Calculated properties

[r²SCAN] CoRh2Ir (I4/mmm): absorptive part of the interband relative permittivity at 0.5 eV = 192, absorptive part of the interband relative permittivity at 0.75 eV = 137, absorptive part of the interband relative permittivity at 1 eV = 110, absorptive part of the interband relative permittivity at 1.25 eV = 91, absorptive part of the interband relative permittivity at 1.5 eV = 65, absorptive part of the interband relative permittivity at 2 eV = 39
[r²SCAN] Zr4MoZn3 (P4/mmm): Zr–Mo nearest-neighbor distance = 2.86 Å, Zr–Zn nearest-neighbor distance = 2.89 Å
[PET-OMAD-S (machine-learned potential)] Na3AsS4 (I-42m) (remark: doubtful: it relaxed to a cell whose proportions differ from the given one's by over 8%): Voigt–Reuss–Hill shear modulus = 7.01 GPa, VRH-averaged elastic modulus E = 19.07 GPa, elastic modulus C11 = 38.76 GPa, elastic modulus C12 = 17.56 GPa, elastic modulus C13 = 20.71 GPa, elastic modulus C33 = 21.30 GPa
[r²SCAN+rVV10] HgCd3Br8 (R-3m): energy above the convex hull = 6 meV atom⁻¹, atomization energy per atom = 2.30 eV/atom, crystallographic density D_x = 5.62 g/cm^3, SOC-corrected formation energy = -0.910 eV/atom
[PBEsol] Ca2FeCo3Si2P2 (C2), +2.4% biaxial strain in the (001) plane: lowest zone-centre optic mode frequency (negative when imaginary) = 160.3 cm-1
[r²SCAN+rVV10 with HSE06 band edges] PdSeO3 (P2_1/m), V_Pd, equilibrated with the crystal's decomposition phases (remark: further charges may be stable): formation energy with the Fermi level at midgap = 1.75 eV
[r²SCAN+U] PbVWO6 (C2): Pb 6s orbital occupancy per atom = 1.9, DOS-weighted average of E − E_VBM over occupied Pb 6s states = -6.05 eV, Pb 6p orbital occupancy per atom = 0.7, DOS-weighted average of E − E_VBM over occupied Pb 6p states = -4.45 eV, V 3d orbital occupancy per atom = 2.9, DOS-weighted average of E − E_VBM over occupied V 3d states = -3.61 eV
[r²SCAN] CdZnSn2O6 (R3), at the lattice parameters of CoZnSn2O6: lowest zone-centre optic mode frequency (negative when imaginary) = 126.5 cm-1
[r²SCAN] Li2B4O7 (I41cd): maximum polar-mode LO frequency ω_LO = 1492 cm-1
[r²SCAN+U] Cu2VO3 (C2/m): formation enthalpy = -1.47 eV/atom
[r²SCAN+rVV10 with HSE06 band edges] zinc-blende BeTe(110)/tetragonal Si3Ge(112) [diamond structure (110)] interface, coincidence cell 3 (remark: this method missed its lab check): valence band discontinuity ΔE_v (positive if higher in BeTe) = -0.55 eV, conduction band discontinuity ΔE_c (positive if higher in BeTe) = 1.01 eV
[r²SCAN+rVV10 shifted to the HSE06 gap] C20H14ClNO4 (P-1): direct absorption onset at α = 1 μm⁻¹ = 3.41 eV, calculated absorption edge offset above E_g = 0.04 eV, direct absorption onset at α = 10 μm⁻¹ = 3.41 eV, direct contribution to the absorption coefficient at 589 nm = 0.00 per μm, ideal solar cell efficiency η (thickness L = 0.5 μm, direct absorption) = 1.6 %
[HSE06 with spin–orbit coupling] Bi2GeSe4 (R3m): σ_aa/τ at zero doping and T = 300 K = 1.6 ×10¹⁸ per Ω m s, σ_aa/τ at zero doping and T = 600 K = 4.9 ×10¹⁸ per Ω m s, σ_aa/τ at zero doping and T = 900 K = 8.7 ×10¹⁸ per Ω m s, intrinsic electrical conductivity in the c direction divided by the relaxation time at 300 K = 0.70 ×10¹⁸ per Ω m s, intrinsic electrical conductivity in the c direction divided by the relaxation time at 600 K = 1.6 ×10¹⁸ per Ω m s, intrinsic electrical conductivity in the c direction divided by the relaxation time at 900 K = 2.5 ×10¹⁸ per Ω m s
[PBEsol+DMFT] V12NiSi3 (Pmmm), Si_V (q = 0) (site 1 of 5), simulation box of 32 atoms: maximum long-time d-shell magnetic moment in the paramagnetic phase = 0.274 μB, maximum instantaneous local moment of a d shell = 1.898 μB
[r²SCAN] Nd3TaO7 (Cmcm): electron effective mass along [001] = 0.99 mₑ, b-axis electron effective mass = 2.7 mₑ, effective electron mass in the a direction = 4.7 mₑ
[r²SCAN] V2MnGe (Ama2): formation enthalpy = -0.32 eV/atom